{"formula": "Mg2NF", "sg": "I41/amd", "case": "(100) surface, terminated by Mg2NF over Mg2NF, from the bulk band edges", "xc": "DFT-r2SCAN", "valence band maximum below the vacuum level [eV]": 4.29}